Formula; Symmetry; Functional; Total magnetization per formula unit [Bohr magnetons]
tetragonal La4MgAg; #123; r2SCAN meta-GGA; 1.77
triclinic KNbMoO6; #1; r2SCAN meta-GGA; 0.00